First-principles data

| formula | symmetry | functional | remark | result |
|---|---|---|---|---|
| BiWSe3 | P21 | PBE | - | cell volume V (Z = 4) 557.8 Å³ |
| ordered Si0.75Ge0.25 | P-4m2 | PBEsol | - | cell volume V (4 atoms) 82.53 Å³ |
| Li2C5O5·2H2O | C2/c | r2SCAN+rVV10 | - | cell volume V (72 atoms) 690.5 Å³; volume per atom 9.590 Å³ |
| tetragonal magnesium fluoride | - | r2SCANh | - | cell volume V (Z = 2) 64.56 Å³; volume per atom 10.76 Å³ |
| La3Pd4Pb4 | Immm | HSE06 | - | cell volume V 559.2 Å³; number of formula units Z 2 |
| ordered Hf0.25Zr0.75Se3 | Cm | HSE06+D3 | - | cell volume V (32 atoms) 770.9 Å³; volume per atom 24.09 Å³ |
| TiVSi4 | Amm2 | PET-OMAD-S (machine-learned potential) | - | cell volume V (Z = 2) 160.0 Å³ |
| Ta8Ag | C2/m | EAM (force field) | - | cell volume V 326.1 Å³; number of atoms in the cell 18 |
| Fe4CoPdNi2 | P4/mmm | PBE | - | cell volume V 97.78 Å³; number of atoms in the cell 8; volume per atom 12.22 Å³ |
| alpha-molybdenum ditelluride | - | rev-vdW-DF2 | - | cell volume V 153.8 Å³; number of atoms in the cell 6 |
| Rb3Tl3HgF8 | R-3m | r²SCAN | - | cell volume V (hexagonal axes) 1018 Å³; number of atoms in the cell 45 |
| TlAlPAs | R3m | PET-OMAD-S (machine-learned potential) | - | cell volume V (hexagonal axes, 12 atoms) 299.0 Å³; volume per atom 24.92 Å³ |
| NaLa2TaO6 | P21/c | r2SCAN+SOC | - | cell volume V (20 atoms) 277.4 Å³ |
| IrSbTe4 | Pca2_1 | r2SCAN+rVV10 | - | cell volume V 1963 Å³; number of atoms in the cell 72 |
| indium | I4/mmm | PBEsol | doubtful | cell volume V (2 atoms) 51.58 Å³ |
| LiRhS2 | P-3m1 | PBEsol0 | - | cell volume V 60.59 Å³; number of formula units Z 1 |